Simulation summary

Task: estimate the SevenNet-l3i5 (machine-learned potential) result for WSiC2 (space group P3m1) (-1.2% biaxial strain in the (0001) plane).
Answer: ΔE vs. the undeformed cell 5.002 meV atom⁻¹ and mean biaxial stress (tension positive) -5.759 GPa

Task: estimate the PBE+D3(BJ) result for a 2D sheet of Sb2Se2Te (space group R3m, no. 160) (N = 2 layers).
Answer: cleavage energy 0.48 J/m²

Task: estimate the phonons at Γ and the response to a field (r²SCAN) result for Lu4C3 (space group I-43d, no. 220) (temperature: 600, bands: hse06, carriers: electrons, doping: 19).
Answer: DC dielectric constant specified in the AMSET settings 63.7 and effective PO phonon energy ħω_PO 39 meV

Q: What does DFT-PBE give for CaSiF6 (space group Fm-3m, no. 225)?
A: The crystal density is 2.40 g/cm^3 and the cohesive energy is 5.16 eV atom⁻¹.
In the lab, CaSiF6 (phase not stated) shows a density of 2.66 g/cm³ (291 K).

Task: estimate the DFT-PBEsol result for Na7InS3 (space group I4/mmm).
Answer: net magnetization 0.00 μB per atom

Task: estimate the DFT-PBE result for ZrO2 (space group Pca21).
Answer: hole effective mass m_h* harmonically averaged over directions 1.892 m_0

Q: What does a learned potential, harmonic, on a structure that the potential relaxed and DFT didn't give for SnLa2Se4 (space group I2_12_12_1, no. 24)?
A: The lowest zone-center optical phonon frequency (MLIP, imaginary shown as negative) is 22 cm-1, the highest Γ-point phonon frequency without LO-TO splitting (machine-learning potential) is 179 cm-1, the lowest cell-doubling zone-boundary phonon frequency (MLIP, imaginary modes shown as negative) is 5 cm-1, the wavenumber of the largest imaginary mode from a machine-learned force field (written as negative, 0 if absent) is 0 cm-1, the highest phonon frequency from a machine-learned interatomic potential is 206 cm-1 and the mean phonon frequency ⟨ω⟩ (MLIP) is 113 cm-1.

Q: What does r²SCAN with the coupling to phonons give for Pd2PtTl (space group I4/mmm)?
A: The Sommerfeld constant γ from r2SCAN is 4.32 mJ/(mol K²).

Task: estimate the r²SCAN+U+rVV10 result for CoWCl5 (space group C2/m).
Answer: crystal density 4.35 g/cm^3 and energy above the lowest-energy combination of other phases 20 meV atom⁻¹

Task: estimate the DFT-PBEsol result for half-Heusler LiZnAs (space group F-43m).
Answer: electron effective mass m* 0.05 m_0

Task: estimate the r²SCAN+D4 result for ZnAg2Br4 (space group Fddd, no. 70).
Answer: crystal density 5.05 g/cm^3 and energy above the lowest-energy combination of other phases 39 meV atom⁻¹

Q: What does r²SCAN+rVV10 give for AuThAs (space group P4/nmm, no. 129)?
A: The crystal density is 11.53 g/cm^3, the cohesive energy is 5.47 eV atom⁻¹ and the total DOS at the Fermi energy is 0.14 per eV per atom.